DFT results

DD-RSH-CAM gives Li at the Mg position in antifluorite Mg₂Sn (space group Fm3̄m) a transition level above valence band (0/-1) of 0.01 eV and a transition level below conduction band (0/-1) of 0.07 eV.
HSE06 gives the Y vacancy in Lu1 O4 Y1 (space group Cm) a transition level above valence band (-2/-3) of 1.95 eV and a transition level below conduction band (-2/-3) of 3.91 eV.
HSE06 predicts that an O interstitial in Al₁₈.₁₈O₆₃.₆₄Zr₁₈.₁₈ glass (mean of the individual site values) (remark: this method failed its lab check; a learned potential made the glass) has a transition level above valence band (+1/0) of 0.81 eV, a transition level below conduction band (+1/0) of 4.46 eV, a transition level above valence band (0/-1) of 2.33 eV, a transition level below conduction band (0/-1) of 2.95 eV, a transition level above valence band (-1/-2) of 1.79 eV and a transition level below conduction band (-1/-2) of 3.49 eV.
HSE06 gives the O vacancy in Li3 O4 Sb1 (space group P2/c) (Wyckoff site 4g, x = 0.26, y = 0.14, z = 0.02) (remark: further charges may be stable) a transition level above valence band (+2/0) of 2.44 eV and a transition level below conduction band (+2/0) of 2.71 eV.
DD-RSH-CAM gives an interstitial H atom in S1 Se1 Zn2 (space group P4̄m2) a transition level above valence band (+1/-1) of 2.25 eV and a transition level below conduction band (+1/-1) of 1.13 eV.
HSE06 gives C on P's site in MgSiP2 (space group Pna21) (site 4a at 0.05 0.61 0.36) (remark: further charges may be stable) a transition level above valence band (+1/0) of 0.02 eV, a transition level below conduction band (+1/0) of 2.52 eV, a transition level above valence band (0/-1) of 0.31 eV and a transition level below conduction band (0/-1) of 2.23 eV.
DD-RSH-CAM predicts that Cl at the S position in K1 Pt2 S3 (space group R3̄m) has a transition level above valence band (+1/0) of 1.32 eV, a transition level below conduction band (+1/0) of 1.18 eV, a transition level above valence band (0/-1) of 2.04 eV and a transition level below conduction band (0/-1) of 0.46 eV.
PBE0 predicts that Si at the In position paired with Al at the In position in c-In₂O₃ (remark: the host may rearrange around Al_In–Si_In(+3)) has a transition level above valence band (+3/+2) of 0.60 eV.
HSE06 predicts that F at the O position in Ag1 O4 P1 Zn1 (space group P2₁/c) (Wyckoff 4e, x = 0.07, y = 0.12, z = 0.19) has a transition level above valence band (+1/-1) of 3.11 eV and a transition level below conduction band (+1/-1) of 0.49 eV.
DD-RSH-CAM gives a Nb interstitial in K1 Nb3 O8 (space group Cmcm) a transition level above valence band (+5/+3) of 4.10 eV, a transition level below conduction band (+5/+3) of 1.59 eV, a transition level above valence band (+3/+2) of 4.71 eV and a transition level below conduction band (+3/+2) of 0.98 eV.
r²SCAN with HSE06 band edges predicts that the Sb vacancy in Hf2 Pt4 Sb4 Zr1 (space group I4̄2m) (Wyckoff 4e, x = 0, y = 0, z = 0.27) has a transition level above valence band (0/-1) of 0.59 eV, a transition level below conduction band (0/-1) of 0.87 eV, a transition level above valence band (-1/-2) of 1.17 eV, a transition level below conduction band (-1/-2) of 0.30 eV, a transition level above valence band (-2/-3) of 1.33 eV and a transition level below conduction band (-2/-3) of 0.14 eV.
HSE06 gives the La vacancy in La2 O6 S1 (space group C2/c) a transition level above valence band (+2/+1) of 1.30 eV, a transition level below conduction band (+2/+1) of 5.49 eV, a transition level above valence band (+1/0) of 1.44 eV and a transition level below conduction band (+1/0) of 5.36 eV.
r²SCAN+rVV10 with HSE06 band edges gives Se on Ga's site in chalcopyrite AgGaSe2 (space group I-42d) a transition level above valence band (+1/0) of 0.48 eV, a transition level below conduction band (+1/0) of 0.96 eV, a transition level above valence band (0/-1) of 0.74 eV, a transition level below conduction band (0/-1) of 0.70 eV, a transition level above valence band (-1/-2) of 1.40 eV and a transition level below conduction band (-1/-2) of 0.04 eV.
r²SCAN with HSE06 band edges predicts that Sb on Te's site in Ba2P2TeO9 (space group P-1) has a transition level above valence band (0/-1) of 2.02 eV and a transition level below conduction band (0/-1) of 3.14 eV.
HSE06 predicts that Si vacancy in 8H-SiC (space group P63mc) (site 2b at 1/3 2/3 0.12) has a transition level above valence band (+2/+1) of 1.47 eV and a transition level below conduction band (+2/+1) of 1.19 eV.
HSE06 gives Mn at the Ga position paired with Be at the Ga position in Ga1 N1 a transition level above valence band (+1/0) of 0.95 eV, a transition level below conduction band (+1/0) of 2.25 eV, a transition level above valence band (0/-1) of 1.33 eV, a transition level below conduction band (0/-1) of 1.86 eV, a transition level above valence band (-1/-2) of 2.14 eV and a transition level below conduction band (-1/-2) of 1.06 eV.
DD-RSH-CAM gives F at the Se position in Se1 Te1 (space group P1) (Wyck. 1a, frac. coords. 0.5 0.23 0.68) a transition level above valence band (+1/0) of 0.48 eV, a transition level below conduction band (+1/0) of 0.41 eV, a transition level above valence band (0/-1) of 0.53 eV and a transition level below conduction band (0/-1) of 0.35 eV.
r²SCAN with HSE06 band edges predicts that F on O's site in SrBi2Nb2O9 (space group Cmc21) (site 4a at 0 0.3 0.46) (remark: further charges may be stable) has a transition level above valence band (+1/0) of 3.40 eV.
r²SCAN with HSE06 band edges predicts that Li at the Zn position in wurtzite-derived Zn₃WN₄ (Wyck. 2a, frac. coords. 0 0.17 0) has a transition level above valence band (0/-1) of 0.12 eV and a transition level below conduction band (0/-1) of 3.72 eV.
HSE06 gives an interstitial H atom in Mg3 O8 V2 (space group R3̄m) a transition level above valence band (+1/0) of 2.71 eV and a transition level below conduction band (+1/0) of 2.26 eV.
r²SCAN+rVV10 with HSE06 band edges predicts that O at the Sb position in As3 Ga4 Sb1 (space group P4̄3m) has a transition level above valence band (+1/-1) of 0.57 eV and a transition level below conduction band (+1/-1) of 0.26 eV.
r²SCAN predicts that C on N's site next to a vacancy of O in Si2N2O (space group Cmc21) has a transition level above valence band (+2/+1) of -0.04 eV, a transition level above valence band (+1/0) of 1.16 eV, a transition level above valence band (0/-1) of 2.07 eV and a transition level above valence band (-1/-2) of 5.68 eV.
HSE06 predicts that an O interstitial in F1 Mo1 O4 Tm1 (space group C2/m) (remark: 4f levels left out) has a transition level above valence band (+2/+1) of 0.51 eV, a transition level below conduction band (+2/+1) of 4.71 eV, a transition level above valence band (+1/0) of 1.27 eV, a transition level below conduction band (+1/0) of 3.95 eV, a transition level above valence band (0/-2) of 3.21 eV and a transition level below conduction band (0/-2) of 2.01 eV.
PBE0 predicts that Ca at the Hf position paired with C at the O position in monoclinic HfO₂ (space group P2₁/c) (remark: the host may rearrange around C_O–Ca_Hf(+4)) has a transition level above valence band (+4/+2) of 2.86 eV.
r²SCAN with HSE06 band edges predicts that Pm on Ca's site in dolomite CaMg(CO3)2 (space group R-3) (remark: 4f levels left out) has a transition level above valence band (+1/0) of 5.26 eV, a transition level below conduction band (+1/0) of 1.95 eV, a transition level above valence band (0/-1) of 5.64 eV, a transition level below conduction band (0/-1) of 1.57 eV and a transition level above valence band (-1/-2) of 6.64 eV.
r²SCAN+rVV10 with HSE06 band edges predicts that an interstitial Mo atom in rhombohedral Sb₂Te₃ has a transition level above valence band (+2/0) of 0.31 eV and a transition level below conduction band (+2/0) of 0.12 eV.
r²SCAN with HSE06 band edges predicts that Sn on the Zn site in ilmenite ZnSnO₃ (remark: further charges may be stable) has a transition level above valence band (+2/+1) of 3.29 eV, a transition level below conduction band (+2/+1) of 0.07 eV, a transition level above valence band (+1/0) of 3.34 eV and a transition level below conduction band (+1/0) of 0.02 eV.
DD-RSH-CAM predicts that Zr at the Sc position in Ca1 S4 Sc2 (space group Pnma) (direct coordinates 0.09 0.25 0.9, Wyckoff symbol 4c) has a transition level above valence band (+1/0) of 2.33 eV and a transition level below conduction band (+1/0) of 0.35 eV.
HSE06 gives Zn at the Si position in N₀.₅₇₁₄Si₀.₄₂₈₆ glass (mean of the individual site values) (remark: this method failed its lab check in oxides; a learned potential made the glass; the carrier often lies away from the defect) a transition level above valence band (0/-1) of 0.87 eV, a transition level below conduction band (0/-1) of 3.34 eV, a transition level above valence band (0/-2) of 0.97 eV and a transition level below conduction band (0/-2) of 3.24 eV.
r²SCAN with HSE06 band edges gives a Mo interstitial in Mo1 O3 (space group P6₃/m) (remark: further charges may be stable) a transition level above valence band (+6/+5) of 1.19 eV, a transition level below conduction band (+6/+5) of 3.13 eV, a transition level above valence band (+5/+3) of 2.09 eV, a transition level below conduction band (+5/+3) of 2.23 eV, a transition level above valence band (+3/+1) of 2.24 eV and a transition level below conduction band (+3/+1) of 2.08 eV.
DD-RSH-CAM gives the F vacancy in F1 Rh1 S1 (space group P3m1) a transition level above valence band (0/-1) of 1.70 eV and a transition level below conduction band (0/-1) of 0.68 eV.
HSE06 gives In at the Cd position in Cd1 Ge2 P4 Zn1 (space group I4̄) a transition level above valence band (+1/0) of 1.82 eV and a transition level below conduction band (+1/0) of 0.02 eV.